monoclinic K3PdF6 [P2_1/c, monoclinic] was studied in r2SCAN, where its mean combined spin moment of each Pd atom and the polarization it induces equals 1 μB.
monoclinic hafnium tungstate [C2/m, monoclinic] was studied in r2SCAN, where its maximum zone-center phonon frequency with LO-TO splitting equals 1034 cm^-1.
Within r2SCAN, the (010) face of orthorhombic Ga4Al5 [Cmmm, orthorhombic] (Ga2Al termination above 3 Al) is found to have a surface energy of 0.64 J/m2.
Within r2SCAN, a random solid solution of FeAl1−xSix (x = 0.267) [P4/mmm, tetragonal] is found to have a mean absolute spin magnetic moment within Fe atomic spheres of 1.35 μB.
Within r2SCAN and r2SCAN+rVV10, monoclinic Cu2MgSiTe3S [Cm, monoclinic] (remark: signs depend on the cell's orientation) is found to have a r42 (ionic) of -0.59 pm/V, a r23 (ionic) of 0.14 pm/V, a r51 (ionic) of 0.02 pm/V, a r13 (ionic) of -0.46 pm/V, a r33 (ionic) of -0.22 pm/V and a r53 (ionic) of 0.44 pm/V.
Electrons in the conduction band of tetragonal Hf2ZrNi4Bi4 [I-42m, tetragonal] was studied in r2SCAN+SOC (remark: The undoped crystal's own electrons and holes change the coefficient by 10 μV/K or more up to 10¹⁸ per cm³ at 600 K and up to 10¹⁹ at 900 K, and the second set's often at heavier doping and lower temperature too. Those values hang on the gap, and on giving electrons and holes the same relaxation time. HSE06 gives these bands a gap of 0.63 eV), where its max. power factor/τ (T = 300 K) equals 12 ×10¹⁰ W/(m K² s), its max. power factor/τ (T = 600 K) equals 42 ×10¹⁰ W/(m K² s) and its max. power factor/τ (T = 900 K) equals 71 ×10¹⁰ W/(m K² s).
rhombohedral ScZr3F15 [R-3c, rhombohedral] (calculated at 600 K) was studied in r2SCAN, where its κL along a equals 1.9 W/(m K), its phonon thermal conductivity along b equals 1.9 W/(m K) and its lattice thermal conductivity κl in the c direction equals 2.5 W/(m K).
trigonal Rb3AgCd2F9 [P-3m1, trigonal] was studied in r2SCAN, where its heat of formation equals -2.47 eV/atom.
RbPdTl [P21/m] was studied in HSE06, where its theoretical band-gap energy equals 0.00 eV.
Within r2SCAN+rVV10, orthorhombic Cu3PSe4(010) with a cubic Nb3Pt(111) overlayer is found to have a shortest interatomic distance across the interface of 2.55 Å and an interfacial dipole of -0.94 eV.
Within r2SCAN, hexagonal FeNb3S6 [P6_322, hexagonal] is found to have an abs. cross section per particle volume (small sphere in water, 400–700 nm) of 7.3 μm²/μm³ and an abs. cross section per particle volume (small sphere in water, 700–1350 nm) of 3.8 μm²/μm³.
Within r2SCAN, orthorhombic LuPt2Si [Pnma, orthorhombic] is found to have a total DOS at the Fermi energy calculated with SOC of 0.33 per eV per atom and an E_coh with spin-orbit coupling of 6.00 eV/atom.
Within r2SCAN with HSE06 band edges, antisite Se on the Al sublattice in chalcopyrite copper aluminum diselenide (optimal growth conditions for forming the defect) is found to have a defect formation energy of the -1 charge state for EF at the valence band edge of 2.73 eV, a defect formation energy of the -2 charge state for EF at the valence band edge of 4.38 eV and a defect formation energy of the -3 charge state for EF at the valence band edge of 6.60 eV.
Within DD-RSH-CAM, antisite Sb on the In sublattice in orthorhombic InSbS3 [Pnma, orthorhombic] (remark: further charges may be stable) is found to have a (+2/0) defect level above the top of the valence band of 1.08 eV and a (+2/0) defect level below the bottom of the conduction band of 1.15 eV.
orthorhombic calcium selenogallate [Cccm, orthorhombic] was studied in r2SCAN+rVV10 (remark: without LO-TO splitting), where its maximum zone-center phonon frequency (no LO-TO splitting) equals 297 cm^-1.
Within r2SCAN, the (211) face of B2 RhGa is found to have a surface energy of 1.49 J/m2.
Within r2SCAN+rVV10, cubic Y2O3(110) with a tetragonal TiAl(001) overlayer (remark: this method failed a lab check: work of separation) is found to have a separation work of 1.87 J/m2.
tetragonal ZrMnPt2 [I4/mmm, tetragonal] was studied in r2SCAN, where its Vzz at the Zr nucleus equals -1.34 ×10²¹ V/m², its EFG asymmetry parameter η at the Zr site equals 0.00, its magnitude of the Zr quadrupole coupling constant equals 5.68 MHz, its highest Zr NQR frequency equals 1.71 MHz, its Vzz at the Mn nucleus equals -0.29 ×10²¹ V/m² and its EFG asymmetry parameter η at the Mn site equals 0.00.
Within r2SCAN+rVV10, monoclinic CoRh2Te6 [C2/m, monoclinic] is found to have a reflectivity (450 nm) of 54 %, a reflectivity (550 nm) of 55 %, a reflectivity (633 nm) of 53 % and a reflectivity (650 nm) of 52 %.
orthorhombic magnesium metastannate [Pnma, orthorhombic] was studied in r2SCAN shifted to the HSE06 gap, where its long-wavelength refractive index equals 1.88, its optical permittivity ε_opt equals 3.54, its RI at 589 nm equals 1.92, its long-wavelength birefringence equals 0.003, its Δn(589 nm) equals 0.005 and its Abbe no. equals 37.
Within HSE06, orthorhombic Fe2Co3Ir7 [Cmmm, orthorhombic] is found to have a theoretical band-gap energy of 0.00 eV.
Within r2SCAN, NbTa on top of a-SiO2 (remark: a learned potential made the glass) is found to have a metal gate effective work function of 4.028 eV, a work function of the separated electrode of 3.811 eV and an unrelaxed work of separation of 2.547 J/m2.
Within LDA, monoclinic tritin tetroxide [P2_1/c, monoclinic] ([001] axis strained uniaxially by +2%) is found to have a strain energy Es of 1.597 meV per atom and a σ_uniaxial (tensile > 0) of 1.750 GPa.
monoclinic tristrontium tungstate [P2_1/c, monoclinic] was studied in HSE06, where its theoretical band-gap energy equals 4.57 eV.